r²SCAN gives Fe₂Ni (space group Immm) an energy above hull of 38 meV/atom, a cohesive energy of 4.70 eV/atom, a states at Fermi level of 0.53 per eV per atom, an unenhanced Sommerfeld coefficient of 3.72 mJ/(mol K²) and a density of 8.16 g/cm³.

In the lab, CaSi (Cmcm) shows a density of 2.39 g/cm³. r²SCAN gives CaSi (space group Pnma) an energy above hull of 10 meV/atom, a cohesive energy of 3.97 eV/atom, a states at Fermi level of 0.33 per eV per atom, an unenhanced Sommerfeld coefficient of 1.54 mJ/(mol K²) and a density of 2.39 g/cm³.

r²SCAN predicts that TiRu₄Al₃ (space group I4/mmm) has an energy above hull of 0.0 meV/atom, a cohesive energy of 5.87 eV/atom, a states at Fermi level of 0.80 per eV per atom, an unenhanced Sommerfeld coefficient of 15.12 mJ/(mol K²) and a density of 8.16 g/cm³.

r²SCAN predicts that Ni₂Pt₆Al (space group C2/m) has an energy above hull of 30 meV/atom, a cohesive energy of 5.59 eV/atom, a states at Fermi level of 0.61 per eV per atom, an unenhanced Sommerfeld coefficient of 12.96 mJ/(mol K²), a density of 17.12 g/cm³ and a formation energy with spin-orbit coupling of -0.354 eV/atom.

When BaMn4O8 (hollandite) is measured, the density is 4.9 g/cm³. r²SCAN predicts that BaMn₄O₈ (space group I4/m) has an energy above hull of 61 meV/atom, a cohesive energy of 5.13 eV/atom, a states at Fermi level of 0.20 per eV per atom, an unenhanced Sommerfeld coefficient of 6.0 mJ/(mol K²) and a density of 5.68 g/cm³.

r2SCAN+U predicts that SrMn4F12 (space group Im-3m) has an energy above hull of 20 meV/atom, a states at Fermi level of 0.17 per eV per atom, an unenhanced Sommerfeld coefficient of 6.8 mJ/(mol K²) and a density of 3.47 g/cm³.

r²SCAN predicts that CaPd₄P₂ (space group P4₂/mnm) has an energy above hull of 36 meV/atom, a cohesive energy of 4.39 eV/atom, a states at Fermi level of 0.53 per eV per atom, an unenhanced Sommerfeld coefficient of 8.68 mJ/(mol K²) and a density of 7.80 g/cm³.

r²SCAN gives Sc₃Pd₂Ag₄ (space group C2/c) an energy above hull of 68 meV/atom, a cohesive energy of 3.97 eV/atom, a states at Fermi level of 0.51 per eV per atom, an unenhanced Sommerfeld coefficient of 10.89 mJ/(mol K²) and a density of 8.03 g/cm³.

r²SCAN predicts that Pt₂PdGe (space group C2/m) has an energy above hull of 2 meV/atom, a cohesive energy of 5.21 eV/atom, a states at Fermi level of 0.16 per eV per atom, an unenhanced Sommerfeld coefficient of 1.48 mJ/(mol K²), a density of 15.52 g/cm³ and a formation energy with spin-orbit coupling of -0.344 eV/atom.

r²SCAN gives ZrPd₆Pt₂ (space group P4₂/mnm) an energy above hull of 0.0 meV/atom, a cohesive energy of 5.11 eV/atom, a states at Fermi level of 0.97 per eV per atom, an unenhanced Sommerfeld coefficient of 20.70 mJ/(mol K²), a density of 13.33 g/cm³ and a formation energy with spin-orbit coupling of -0.473 eV/atom.

r²SCAN gives Ta₅V₅Si₆ (space group Amm2) an energy above hull of 12 meV/atom, a cohesive energy of 6.35 eV/atom, a states at Fermi level of 0.53 per eV per atom, an unenhanced Sommerfeld coefficient of 20.0 mJ/(mol K²), a density of 9.63 g/cm³ and a formation energy with spin-orbit coupling of -0.656 eV/atom.

r²SCAN gives Ca₂In₃ (space group Fdd2) an energy above hull of 60 meV/atom, a cohesive energy of 2.80 eV/atom, a states at Fermi level of 0.39 per eV per atom, an unenhanced Sommerfeld coefficient of 4.60 mJ/(mol K²) and a density of 4.98 g/cm³.